{"compound": "Ni2PdPtGe4", "space_group": "Pm", "method": "r²SCAN", "unit cell volume [Å³]": 119.0, "number of formula units Z": 1}
{"compound": "SnInCu", "space_group": "P4_2/mmc", "method": "r2SCAN+D3(BJ)+SOC", "conventional cell volume (Z = 2) [Å³]": 125.4}
{"compound": "Mg2SiGeP3Bi", "space_group": "P1", "method": "PET-OMat-S (machine-learned potential)", "cell volume [Å³]": 195.4, "number of formula units Z": 1}
{"compound": "S", "space_group": "P3_121", "method": "PBEsol+D3", "volume of the conventional unit cell (3 atoms) [Å³]": 62.43}
{"compound": "ZnCd4O5", "space_group": "R3m", "method": "r2SCAN+rVV10", "unit cell volume (hexagonal axes) [Å³]": 454.5, "number of formula units Z": 3}
{"compound": "ZnRuAs", "space_group": "P-62m", "method": "TM", "volume of the unit cell [Å³]": 131.2, "number of atoms in the cell": 9}
{"compound": "La3SnSb2", "space_group": "Immm", "method": "PET-MAD-S 1.6 (machine-learned potential)", "volume of the conventional unit cell [Å³]": 424.1, "number of atoms in the cell": 12}
{"compound": "C18H8N4Se2Te2", "space_group": "P-1", "method": "r2SCAN+rVV10", "conventional cell volume (Z = 1) [Å³]": 442.3}
{"compound": "SiSn", "space_group": "Imm2", "method": "GGA-PBEsol", "unit cell volume (8 atoms) [Å³]": 226.2}
{"compound": "C2H6Zn", "space_group": "P21/c", "method": "r2SCAN+D3(BJ)", "unit cell volume (Z = 4) [Å³]": 333.4}
{"compound": "In3Al2P4Sb", "space_group": "R3m", "method": "r2SCAN+rVV10", "cell volume (hexagonal axes) [Å³]": 749.1, "number of formula units Z": 3}
{"compound": "Pb4AsSbBr2", "space_group": "P2/m", "method": "N12-SX", "cell volume [Å³]": 262.2, "number of formula units Z": 1}
{"compound": "YCs3F6", "space_group": "Fm-3m", "method": "PET-OMat-S (machine-learned potential)", "conventional cell volume (40 atoms) [Å³]": 1018}
{"compound": "K2CsI3", "space_group": "P-3m1", "method": "HSE", "conventional cell volume [Å³]": 299.7, "number of formula units Z": 1}
{"compound": "Co8As", "space_group": "I4/mmm", "method": "r²SCAN", "cell volume V [Å³]": 199.8, "number of atoms in the cell": 18, "volume per atom [Å³]": 11.10}
{"compound": "Bi2CoZr2Hf4", "space_group": "Amm2", "method": "r2SCAN+rVV10", "volume of the unit cell (Z = 2) [Å³]": 382.9}
{"compound": "NbTa4HfC6", "space_group": "P3m1", "method": "GGA-PBEsol", "unit-cell volume (Z = 1) [Å³]": 133.9}
{"compound": "Ga3Br5", "space_group": "C2/m", "method": "r2SCAN+rVV10", "unit-cell volume [Å³]": 1015, "number of formula units Z": 4}
{"compound": "HSbS2", "space_group": "C2/m", "method": "r2SCAN+D3(BJ)", "unit cell volume (Z = 4) [Å³]": 333.7}
{"compound": "CuAuBa2", "space_group": "R3m", "method": "optB88-vdW", "volume of the conventional unit cell (hexagonal axes, Z = 3) [Å³]": 456.8, "volume per atom [Å³]": 38.07}
{"compound": "NiZrGe", "space_group": "Pnma", "method": "r2SCAN+rVV10", "cell volume V (Z = 4) [Å³]": 184.9}
{"compound": "Ta3CN2", "space_group": "Amm2", "method": "GGA-PBE", "unit cell volume [Å³]": 141.2, "number of formula units Z": 2, "volume per atom [Å³]": 11.77}
{"compound": "FeNiSe2", "space_group": "P-4m2", "method": "r2SCAN+rVV10", "volume of the conventional unit cell (4 atoms) [Å³]": 76.88, "volume per atom [Å³]": 19.22}
{"compound": "Ga2InYO6", "space_group": "R3", "method": "SevenNet-l3i5+D3(BJ) (machine-learned potential)", "volume of the conventional unit cell (hexagonal axes, Z = 3) [Å³]": 354.7}